compound  space group  functional  result
Ga2Rh3Ti  Cmmm  r2SCAN  volume of the conventional unit cell 334.3 Å³; number of atoms in the cell 24
BiPtRhNa  F-43m  MACE-MPA-0 (machine-learned potential)  volume of the unit cell 294.7 Å³; number of formula units Z 4
GaHf3Co4  Im-3m  HSE12  cell volume (Z = 2) 251.4 Å³; volume per atom 15.71 Å³
GaIn2Te2Se  P-3m1  PBEsol  conventional cell volume (Z = 1) 155.8 Å³
Ni4Zn3Sb2O12  C2/c  r2SCAN+U  volume of the conventional unit cell 929.9 Å³; number of atoms in the cell 84
GaIn2SbAs2  P3m1  PBE  volume of the conventional unit cell (12 atoms) 357.8 Å³
MgH4C4O6  C2/c  r2SCAN  volume of the unit cell 568.8 Å³; number of formula units Z 4
GeBi2Te4  R3m  rev-vdW-DF2  cell volume (hexagonal axes) 684.1 Å³; number of formula units Z 3; volume per atom 32.58 Å³